[r²SCAN+SOC] W-Pd compound WPd4 (R-3m, rhombohedral): cell volume (hexagonal axes) = 225.8 Å³, number of atoms in the cell = 15, volume per atom = 15.05 Å³
[MACE-MPA-0 (machine-learned potential)] strontium magnesium oxide (Sr5MgO6) (C2/m, monoclinic): cell volume = 392.7 Å³, number of formula units Z = 2, volume per atom = 16.36 Å³